Computed values

SnSTe [P3m1]
functional: vdW-DF-cx
unit cell volume (Z = 4): 315.3 Å³
volume per atom: 26.27 Å³

La<sub>6</sub>In<sub>2</sub>NO [Fm-3m]
functional: PET-OMAD-S (machine-learned potential)
unit cell volume (40 atoms): 1042 Å³

TlAsO<sub>3</sub> [R-3]
functional: r²SCAN
unit cell volume (hexagonal axes): 504.9 Å³
number of atoms in the cell: 30

Sc-Ti-Cu compound Sc<sub>5</sub>TiCu<sub>4</sub> [P4/mmm]
functional: r²SCAN
unit cell volume (10 atoms): 178.3 Å³

manganese ruthenium zinc carbide Mn<sub>2</sub>RuZnC [P4/mmm]
functional: SCAN
remark: not the ground state; doubtful
unit cell volume: 61.71 Å³
number of atoms in the cell: 5
volume per atom: 12.34 Å³

Pd-Cd-Al compound Pd<sub>4</sub>Cd<sub>3</sub>Al [I4/mmm]
functional: r²SCAN
unit cell volume (Z = 2): 260.4 Å³

orthorhombic magnesium silicon nitride
functional: PET-MAD-S 1.6 (machine-learned potential)
unit cell volume (Z = 4): 169.8 Å³

gadolinium cobalt boride GdCo<sub>2</sub>B<sub>6</sub> [Immm]
functional: r²SCAN
unit cell volume: 159.1 Å³
number of formula units Z: 2
volume per atom: 8.840 Å³

HfSSe [R3m]
functional: PET-MAD-S 1.6 (machine-learned potential)
unit cell volume (hexagonal axes, 36 atoms): 880.6 Å³

palladium selenide Pd<sub>3</sub>Se<sub>2</sub> [R32]
functional: r²SCAN
unit cell volume (hexagonal axes, 15 atoms): 283.6 Å³
volume per atom: 18.91 Å³

lithium oxide [Fm-3m]
functional: PBE
unit cell volume: 99.00 Å³
number of atoms in the cell: 12
volume per atom: 8.250 Å³

In5SnSb3Te [P1]
functional: r2SCAN+rVV10
unit cell volume (Z = 1): 351.5 Å³
volume per atom: 35.15 Å³

Mg4CuGa [I422]
functional: LDA
unit cell volume: 217.0 Å³
number of atoms in the cell: 12

tungsten titanium iridium oxide WTiIr<sub>2</sub>O<sub>8</sub> [Immm]
functional: PBE
unit cell volume (24 atoms): 264.2 Å³

KB<sub>2</sub>O<sub>3</sub>F [P321]
functional: r²SCAN
unit cell volume: 160.6 Å³
number of atoms in the cell: 14

TaNb2SiC4 [P3m1]
functional: HSE06
unit cell volume (8 atoms): 104.5 Å³
volume per atom: 13.06 Å³